DFT results

crystal, case, theory, remark, theoretical total in-gap energy width of surface states [eV], theoretical energy by which filled surface states extend into the bandgap [eV], theoretical energy depth to which empty surface states extend into the bandgap [eV]
orthorhombic perovskite NdLuO3, "face: (1 0 0), atoms: as cut", a search for surface states (r2SCAN), 4f levels left out, 3.50, 1.36, 2.15